1. Cs₃ErS₃ (C2/m, no. 12): full matrix elements in PBEsol, on HSE06's bands hole mobility from full matrix elements 0.7 cm²/(V s)
2. TlLaSe₂ (R3̄m, no. 166), carriers: holes: full matrix elements in PBEsol, on HSE06's bands hole mobility from full matrix elements 95 cm²/(V s)